| compound | space group | system | theory | result |
|---|---|---|---|---|
| LaMnTeO6 | C2/c | (001) surface, ending in half a plane of La over O | r²SCAN+U | moment within spheres of topmost atoms (Mn) 3.27 μB |
| botallackite (copper oxychloride) | - | (121) surface plane, top layer 3 O, then H3Cl | r²SCAN+rVV10 | moment within spheres of topmost atoms (Cu) 0.65 μB |
| C20H28CoNa2O26 | P-1, no. 2 | (110) surface plane, top layer HO3, then CH5O | r²SCAN+U+rVV10 | moment within spheres of topmost atoms (Co) 2.63 μB |
| CoSb2S2O4F12 | P-1, no. 2 | (010) surface plane, top layer F, then F and S | r²SCAN+U+rVV10 | moment within spheres of topmost atoms (Co) 2.65 μB |
| β-nickel pyrophosphate | - | (010) surface plane, top layer Ni, then 2 O | r²SCAN+U | moment within spheres of topmost atoms (Ni) 1.64 μB |
| Mn7ZnN2 | P4/mmm, no. 123 | (101) surface plane, top layer a half layer of MnZn, then Mn2N | r²SCAN | moment within spheres of topmost atoms (Mn) 3.55 μB |
| K3CeP2S8 | P2_1/c, no. 14 | (12-1) surface plane, top layer K4S2, then K2Ce2S10 | r²SCAN+rVV10 | moment within spheres of topmost atoms (Ce) 1.00 μB |
| AlMoO4 | Cmmm, no. 65 | (311) surface plane, top layer O, then O and AlMo | r²SCAN+U | moment within spheres of topmost atoms (Mo) 0.38 μB |
| Sr2Pb2EuCu3O8 | P4/mmm | (101) surface, ending in half a plane of Eu over PbO | r²SCAN | moment within spheres of topmost atoms (Eu) 6.18 μB; moment within spheres of topmost atoms (Cu) 0.46 μB |
| aeschynite-type YCrWO6 | - | (100) surface plane, top layer a half layer of O, then a half layer of O, WO, Cr, O, Y, 2 O, 2 O, Y, O, Cr, WO, 2 O, 2 O and WO | r²SCAN+U | moment within spheres of topmost atoms (Cr) 2.30 μB |
| TaMoO4 | Cmmm, no. 65 | (111) surface plane, top layer 2 O, then TaMo | r²SCAN+U | moment within spheres of topmost atoms (Mo) 1.62 μB |
| GdBi2O4I | P4/mmm, no. 123 | (001) surface plane, top layer a half layer of I, then Bi | r²SCAN | moment within spheres of topmost atoms (Gd) 6.89 μB |